keutschite (AgCu2AsS4) by r2SCAN → cell volume (Z = 2) 311.0 Å³
Cd<sub>2</sub>PbS<sub>3</sub> (space group Imm2, #44) by MACE-MPA-0 (machine-learned potential) → volume of the unit cell (Z = 2) 350.8 Å³
LiNiIn2 (space group Fm-3m) by r2SCAN → cell volume 256.8 Å³, number of formula units Z 4
GaBiO4 (space group Cmmm) by MACE-MPA-0 (machine-learned potential) → unit cell volume (Z = 2) 149.2 Å³
AuGa<sub>5</sub>Te<sub>8</sub> (space group P-42m, #111) by r²SCAN+rVV10 → volume of the unit cell (Z = 1) 426.7 Å³
AlCu (space group P-6m2) by PBE → cell volume (Z = 1) 27.48 Å³, volume per atom 13.74 Å³
Ni<sub>6</sub>Sc<sub>3</sub>Si<sub>2</sub> (space group Im-3m, #229) by PBEsol → cell volume (44 atoms) 587.8 Å³
SnSi3 (space group P3m1) by PBE → cell volume V 191.6 Å³, number of formula units Z 2
Ti3V5Al (space group Imm2) by r2SCAN → unit cell volume 275.9 Å³, number of formula units Z 2
GaPd<sub>2</sub> (space group Pnma, #62) by PBE → volume of the unit cell (Z = 4) 180.5 Å³
Ru3Te5Se (space group Cm) by PBE → unit cell volume 423.9 Å³, number of formula units Z 2, volume per atom 23.55 Å³
BaCa<sub>2</sub>P<sub>2</sub> (space group P-3m1, #164) by PET-MAD-S 1.6 (machine-learned potential) → unit cell volume (Z = 1) 154.4 Å³
BaGe<sub>2</sub>PdPt (space group I-4m2, #119) by revTPSS → cell volume V 214.8 Å³, number of formula units Z 2
ScC3Bi4 (space group P3) by r²SCAN+rVV10 → volume of the unit cell 1863 Å³, number of formula units Z 10
Li<sub>2</sub>O<sub>3</sub>Te (space group P321, #150) by PBEsol → conventional cell volume 151.6 Å³, number of formula units Z 2, volume per atom 12.63 Å³
Na3CuAgAuC6 (space group Cm) by PET-MAD-S 1.6 (machine-learned potential) → unit cell volume (24 atoms) 424.2 Å³, volume per atom 17.67 Å³